[PET-OMAD-S (machine-learned potential)] TiSc2GeO7 in Cm (remark: doubtful: the cell and its end members may not have kept one structure): excess enthalpy over a mechanical mixture of C2/m Sc2Ge2O7 and C2/m Sc2Ti2O7 = -6.853 meV atom⁻¹